Computed values

1. IrUB3 [P6_3/mmc]: r2SCAN meta-GGA saturation magnetization 0.31 T, spin polarization at the Fermi level 76 %